At the MACE-MPA-0 (machine-learned potential) level, CoFe2 (Fmmm) shows a unit cell volume (12 atoms) of 140.4 Å³ and a volume per atom of 11.70 Å³. At the PET-MAD-S 1.6 (machine-learned potential) level, ZrN (P6_3/mmc) shows a unit cell volume (4 atoms) of 48.07 Å³. At the DFT-r2SCAN level, CuGaZn (P4/nmm) shows a unit cell volume of 93.19 Å³ and a number of formula units Z of 2. At the DFT-PBEsol level, Ba3Sr3As2PBr3 (Cm) shows a unit cell volume of 817.6 Å³ and a number of formula units Z of 2. According to DFT-PBEsol, NbW7 (Cmmm) has a unit cell volume (Z = 2) of 254.0 Å³. At the DFT (LDA) level, Na2MnSnTe4 (P-4) shows a unit cell volume (Z = 1) of 260.5 Å³ and a volume per atom of 32.56 Å³. According to DFT-r2SCAN, Sr3Mg2In7 (R-3m) has a unit cell volume (hexagonal axes) of 1004 Å³ and a number of atoms in the cell of 36. According to DFT-PBEsol, Ca3Mg4Sc (P4/mmm) has a unit cell volume (8 atoms) of 224.8 Å³ and a volume per atom of 28.10 Å³.